[EAM (force field)] ZrPtCuAl (F-43m, no. 216): mean atomic volume = 17 A^3/atom
[r2SCAN] Tl5Si2 (P21/c): mass density = 9.36 g/cc, energy relative to the most stable decomposition products = 46 meV atom⁻¹, cohesive energy per atom = 2.78 eV atom⁻¹, N(EF) = 0.35 per eV per atom
[r2SCAN] Sc6Pd5Sn (Cmmm, no. 65): CIE L* = 67, CIE a* = 9, CIE b* = 13, CIELAB chroma = 16
[HISS] Y4Te3S4 (C2/m, no. 12), shear strain of +1.2% between the [100] and [010] directions: calculated smallest valence-to-conduction band gap at the same k-point = 2.405 eV
[r2SCAN] Ba3Ir4Ga4 (I-43m, no. 217) (remark: metallic, and in good metals electrons carry most of the heat): bulk-to-shear modulus ratio = 2.78, longitudinal acoustic velocity = 3.80 km s⁻¹, shear wave velocity = 1.88 km s⁻¹, vm = 2.11 km s⁻¹, θ_Debye = 223 K, minimum lattice thermal conductivity κ_min = 0.53 W m⁻¹ K⁻¹
[HSE06+SOC] paraelectric SbSI (Pnma, no. 62), electron carriers: peak thermoelectric power factor per relaxation time at room temperature = 12 ×10¹⁰ W/(m K² s), peak thermoelectric power factor per relaxation time at 600 K = 23 ×10¹⁰ W/(m K² s), peak thermoelectric power factor per relaxation time at 900 K = 32 ×10¹⁰ W/(m K² s)
[HSE06] Li2AlCrO4 (P2/m, no. 10): calculated band gap = 5.3 eV
[PBEsol] Ti2GaC (R-3m, no. 166): ΔHf = -0.8 eV atom⁻¹
[GW (G₀W₀@r²SCAN)] YBiO4 (C2/c, no. 15): calculated smallest direct gap = 2.47 eV, VBM quasiparticle weight Z = 0.72, CBM quasiparticle weight Z = 0.78, calculated band gap with SOC = 2.40 eV, calculated smallest same-k valence-to-conduction gap with SOC = 2.50 eV
[HSE06] Ta2Nb4As3Bi3 (Cm, no. 8): calculated band gap = 0.0 eV
[PET-OMAD-S (machine-learned potential)] Cd2MgSeTe2 (P3m1, no. 156): lowest Γ-point phonon frequency excluding acoustic modes (imaginary reported as negative) = 26.68 cm-1, directionally averaged lattice thermal conductivity κL at room temperature = 4.042 W m⁻¹ K⁻¹, phonon thermal conductivity perpendicular to the c-axis at room temperature = 4.439 W m⁻¹ K⁻¹, c-axis component of the lattice thermal conductivity tensor at room temperature = 3.249 W m⁻¹ K⁻¹, average lattice thermal conductivity of the isotopically pure crystal at room temperature = 4.107 W m⁻¹ K⁻¹
[r2SCAN] PrZr2F11 (Ibam, no. 72), absolute temperature 300 K: median mean free path of heat carriers = 2.1 nm, median group velocity of heat-carrying phonons = 2.1 km s⁻¹, thermal-conductivity-weighted median phonon lifetime = 1.1 ps